Computed values

At the r2SCAN level, La3Ni7Si4 (#12) shows an interband ε2 (3 eV) of 11 and an interband ε2 (5 eV) of 7.8.
At the r2SCAN level, half-Heusler ZrCoSb (F-43m) shows a volume of 18.6 Å³ per atom.
According to HSE06, Zn incorporated on Ge or Si sites at the boundary between the Si0.5Ge0.5 layer and the underlying Si(001) (1.69×10¹⁴ cm⁻²) (remark: the alloy is an ordered stand-in) has an energy relative to the main interface site (in place of Si, in the interior of Si) of 0.52 eV, an energy relative to the main interface site (in place of Ge, in the second atomic layer of Si0.5Ge0.5) of 0.15 eV, an energy relative to the main interface site (in place of Si, in the second atomic layer of Si0.5Ge0.5) of 0.00 eV and an energy relative to the main interface site (in place of Si, in the interior of Si0.5Ge0.5) of -0.07 eV.
At the at 0 K, r2SCAN level, ordered Na2AlTa0.5Nb0.5O5 (#6) shows a largest clamped Pockels coefficient r of 74.65 pm/V, a clamped n³r in the best direction of 546.2 pm/V and a largest clamped n³r over the permittivity along the field of 10.31 pm/V.
According to HSE06, CuMn5Te8 (F-43m) has a calculated gap of one spin of 1.55 eV.
At the r2SCAN level, NaTcO(AsO4) (#15) shows a bulk modulus of 98 GPa.
At the r2SCAN with HSE06's shift level, amorphous Ta0.69Ti0.31O2.345 (remark: a learned potential made the glass) shows a calculated Tauc gap of 4.256 eV and a refractive index at 633 nm of 2.220.
According to r2SCAN, TiTaCo2 (#123) has a log moment slope with log volume of 1.12 and a hydrostatic bulk modulus of 188 GPa.
According to HSE06, CuGePS (#160) has a lowest optical phonon at the zone centre (negative if imaginary) of 76.78 cm⁻¹.
According to r2SCAN, Y4Pd3Au (#25) has a resistivity times mean free path along worst axis of 29.2 ×10⁻¹⁶ Ω m².
At the HSE06 level, LaMgAuSn (#216) shows a calculated band gap with spin-orbit coupling of 0.00 eV.
According to r2SCAN, Li6S2Se (#139) (+0.75% (001) biaxial strain) has an energy relative to the unstrained cell of 0.516 meV/atom and a mean in-plane stress, positive in tension of 0.674 GPa.
At the r2SCAN level, Ba2YAg5S6 (#12) shows a nearest neighbours (Ag–S) of 2.39 Å, a nearest neighbours (Y–S) of 2.78 Å and a nearest neighbours (Ba–S) of 3.16 Å.
According to r2SCAN, AcNiSi3 (#107) has a volume of 18.0 Å³ per atom.
At the r2SCAN level, Ni5GaB (P4/mmm) shows a log moment slope with log volume of 1.30 and a hydrostatic bulk modulus of 218 GPa.
At the PBEsol level, NiAl (#59) shows a transverse speed of sound in a polycrystal of 3.108 km/s and an elastic Debye temperature of 451.3 K.
At the r2SCAN level, copper dissolved at low concentration in ScZrMo4 (#216) (remark: it replaces Mo) shows a heat of solution at saturation of 1.08 eV and a change of volume of -4.0 Å³ per solute atom.
According to r2SCAN, Hf2In (#194) has a states at the Fermi level per eV per atom of its element (Hf 5d) of 1.31, a states at the Fermi level per eV per atom of its element (In 5s) of 0.029 and a states at the Fermi level per eV per atom of its element (In 5p) of 0.23.
At the r2SCAN level, Co2Ni5Pd4 (#12) shows a calculated band gap of 0.00 eV.
At the MACE-MPA-0 (machine-learned potential) level, CrAsSe (#198) shows a shear modulus (Hill average) of 40.11 GPa, a Young's modulus (Hill average) of 98.88 GPa, an elastic constant C11 of 136.2 GPa, an elastic constant C12 of 24.32 GPa, an elastic constant C44 of 32.03 GPa and a Poisson's ratio (Hill average) of 0.233.
At the r2SCAN on a learned potential's paths level, Si vacancy (Vac_Si) diffusion in LaRuSi2 (#11) (path: the easiest) shows a migration barrier of 1.78 eV.
At the r2SCAN level, La2MgNi4Ge3 (#115) shows a quadrupole coupling size (Mg) of 4.63 MHz and a highest NQR line (Mg) of 1.39 MHz.
At the r2SCAN level, Ta4Nb5Mo (#123) shows a unscreened plasma energy of free electrons of 7.68 eV, a least unscreened plasma energy over polarisations of 6.61 eV, a lowest plasmon of 13.87 eV, a plasmonic quality −ε1/ε2 at 633 nm of 0.08, a sunlight absorbed by an opaque piece of 32 % and a daylight through a 10 nm film of 25 %.
At the r2SCAN with HSE06 band edges level, a Sb vacancy defect in Ba3MgSb2O9 (#194) (optimal growth conditions for forming the defect) shows a formation energy with Fermi level at valence band top (charge -3) of 11.68 eV, a formation energy with Fermi level at valence band top (charge -4) of 13.99 eV and a formation energy with Fermi level at valence band top (charge -5) of 17.09 eV.
At the r2SCAN+rVV10 level, BaAgSn2Se6 (#15) shows a nearest neighbours (Sn–Se) of 2.53 Å, a nearest neighbours (Ag–Se) of 2.54 Å and a nearest neighbours (Ba–Se) of 3.38 Å.
At the r2SCAN level, YRhSi (#62) shows a shear modulus of 66.4 GPa, a Young's modulus of 170 GPa, a Poisson ratio of 0.28, a density of 6.77 g/cm³, a hydrostatic bulk modulus of 130 GPa and a universal anisotropy index of 0.75.
At the r2SCAN+rVV10 level, Ba2MnAu3Sb4 (P-4m2) shows an electrons per atom (filled shells, Sb 5s) of 1.8, a band centre from the Fermi level (filled shells, Sb 5s) of -9.73 eV, an electrons per atom (filled shells, Sb 5p) of 4.0 and a band centre from the Fermi level (filled shells, Sb 5p) of -3.37 eV.
At the r2SCAN level, Y3As2Bi (#164) (-0.8% (0001) biaxial strain) shows a lowest optical phonon at the zone centre (negative if imaginary) of 83.35 cm⁻¹.
According to r2SCAN, LiMgPtAl (F-43m) has a colour CIELAB (L*) of 91, a colour CIELAB (a*) of -6, a colour CIELAB (b*) of 36 and a colour CIELAB (C*) of 36.
At the r2SCAN level, AlZr8N7 (P63/mmc) shows a ratio of the second-greatest to the greatest of the three principal plasma energies of 1, a share of sunlight that a flat surface absorbs of 28 %, a transmittance of daylight through a film 10 nm thick of 41 %, a plasmonic quality −ε1/ε2 at 800 nm of 1.88, a reflectance at 800 nm of 83 % and a contrast of the reflectance between polarisations at 800 nm of 15 points.
According to LDA, In5GaP3As3 (#8) has a volume of 25.3 Å³ per atom.
At the r2SCAN and r2SCAN+rVV10 level, Cs2Ag2ZrTe4 (#21) shows a static dielectric constant of 8.2.